Task: estimate the r2SCAN meta-GGA result for LiGdSi2 (Pnma).
Answer: resistivity times mean free path along worst axis 71.2 ×10⁻¹⁶ Ω m² and spin polarisation of current 32 %

Task: estimate the r2SCAN meta-GGA result for Sr6IrAu2 (Pnnm).
Answer: resistivity times mean free path along worst axis 51.5 ×10⁻¹⁶ Ω m²

Task: estimate the r2SCAN meta-GGA result for La₃ScNi₈ (R3m, No. 160).
Answer: resistivity times mean free path along worst axis 24.6 ×10⁻¹⁶ Ω m²

Task: estimate the r2SCAN meta-GGA result for NiZr₃S₆ (R3̄, No. 148).
Answer: resistivity times mean free path along worst axis 62.7 ×10⁻¹⁶ Ω m²

Task: estimate the r2SCAN meta-GGA result for Sc₂RhGa₂ (C2/m, No. 12).
Answer: resistivity times mean free path along worst axis 64.3 ×10⁻¹⁶ Ω m²

Task: estimate the r2SCAN meta-GGA result for Nb₂RuAu (P4/mmm, No. 123).
Answer: resistivity times mean free path along worst axis 8.06 ×10⁻¹⁶ Ω m²

Task: estimate the r2SCAN meta-GGA result for SrNi₂Cu₃ (P6/mmm, No. 191).
Answer: resistivity times mean free path along worst axis 14.1 ×10⁻¹⁶ Ω m²

Task: estimate the r2SCAN meta-GGA result for Ca₂AgSn₂ (P4/mbm, No. 127).
Answer: resistivity times mean free path along worst axis 67.9 ×10⁻¹⁶ Ω m²

Task: estimate the r2SCAN meta-GGA result for Hf₂IrSi₂ (Immm, No. 71).
Answer: resistivity times mean free path along worst axis 22.7 ×10⁻¹⁶ Ω m²

Task: estimate the r2SCAN meta-GGA result for Y₂NiIrAl (Imm2, No. 44).
Answer: resistivity times mean free path along worst axis 29.8 ×10⁻¹⁶ Ω m²

Task: estimate the r2SCAN meta-GGA result for Ag₄AuBi (Pmma, No. 51).
Answer: resistivity times mean free path along worst axis 22.7 ×10⁻¹⁶ Ω m²

Task: estimate the r2SCAN meta-GGA result for Pd₈Ga₂Bi (C2/m, No. 12).
Answer: resistivity times mean free path along worst axis 16.8 ×10⁻¹⁶ Ω m²

Q: What does r2SCAN meta-GGA give for BaMg₉Al₃ (C2/m, No. 12)?
A: The resistivity times mean free path along worst axis is 27.1 ×10⁻¹⁶ Ω m².

Task: estimate the r2SCAN meta-GGA result for Fe₁₉GaN₅ (P4/m, No. 83).
Answer: resistivity times mean free path along worst axis 26.0 ×10⁻¹⁶ Ω m² and spin polarisation of current 26 %

Task: estimate the r2SCAN meta-GGA result for Sc₃Pt₄Al₇ (C2/m, No. 12).
Answer: resistivity times mean free path along worst axis 38.6 ×10⁻¹⁶ Ω m²

Q: What does r2SCAN meta-GGA give for ScPdZn (I4mm, No. 107)?
A: The resistivity times mean free path along worst axis is 30.6 ×10⁻¹⁶ Ω m².

Task: estimate the r2SCAN meta-GGA result for Ta₄W₃Cr (P4/mmm, No. 123).
Answer: resistivity times mean free path along worst axis 11.1 ×10⁻¹⁶ Ω m² and spin polarisation of current -1 %

Task: estimate the r2SCAN meta-GGA result for Ru2ZrIn (P4/mmm).
Answer: resistivity times mean free path along worst axis 14.5 ×10⁻¹⁶ Ω m²

Task: estimate the r2SCAN meta-GGA result for Sr₂PtGa₇ (P4̄m2, No. 115).
Answer: resistivity times mean free path along worst axis 33.6 ×10⁻¹⁶ Ω m²

Task: estimate the r2SCAN meta-GGA result for TiNb₅ (Cmmm, No. 65).
Answer: resistivity times mean free path along worst axis 7.42 ×10⁻¹⁶ Ω m²

Q: What does r2SCAN meta-GGA give for Zr9Ta4Pt (P63/mmc)?
A: The resistivity times mean free path along worst axis is 33.2 ×10⁻¹⁶ Ω m².

Task: estimate the r2SCAN meta-GGA result for Ho₅Ir₂ (C2/c, No. 15).
Answer: resistivity times mean free path along worst axis 36.6 ×10⁻¹⁶ Ω m²

Task: estimate the r2SCAN meta-GGA result for Ba2Mg4ZnGa3 (P-4m2).
Answer: resistivity times mean free path along worst axis 24.2 ×10⁻¹⁶ Ω m²

Task: estimate the r2SCAN meta-GGA result for Zn₄Al (I4/m, No. 87).
Answer: resistivity times mean free path along worst axis 6.68 ×10⁻¹⁶ Ω m²